DFT results

Crystal & Space group & Theory & Density of electronic states at ε$_{F}$ [per eV per atom] \\
\hline
SrCaB$_{12}$ & Fm$\bar{3}$m & DFT (r2SCAN) & 0.012 \\
LaVSb$_{3}$ & Pbcm & r²SCAN+rVV10 & 0.40 \\
Ti$_{3}$VGa$_{2}$ & Cmmm & DFT (r2SCAN) & 0.69 \\
WPt12Al3 & P4/mmm & DFT (r2SCAN) & 0.49 \\
HfZr2Ir3 & Immm & DFT (r2SCAN) & 0.30 \\
InGa$_{6}$ & P4/nbm & DFT (r2SCAN) & 0.43 \\
CsTlPbBi2 & I-4m2 & r²SCAN+rVV10 & 0.29 \\
Mg$_{3}$In$_{5}$Ga$_{3}$ & P$\bar{6}$2m & DFT (r2SCAN) & 0.39 \\
Sr$_{2}$ZnIn$_{3}$ & Cm & DFT (r2SCAN) & 0.32 \\
La$_{2}$RhPtZn$_{4}$ & Amm2 & DFT (r2SCAN) & 0.45 \\
Sr2IrSnN & P4/mmm & DFT (r2SCAN) & 0.63 \\
Sr$_{3}$Mg$_{2}$In$_{3}$ & Immm & DFT (r2SCAN) & 0.40 \\
SrCaZn2In2 & P-3m1 & DFT (r2SCAN) & 0.29 \\
Ce$_{5}$Ge$_{3}$C & Pm & DFT (r2SCAN) & 1.07 \\
Zr$_{2}$IrZn & Amm2 & DFT (r2SCAN) & 0.60 \\
CaAu$_{2}$Ga$_{5}$ & Immm & DFT (r2SCAN) & 0.33 \\